{"compound": "monoclinic IrSi7O16", "space_group": "C2", "method": "r2SCAN meta-GGA", "frequency of the softest optical mode at the Brillouin-zone center [cm⁻¹]": 34}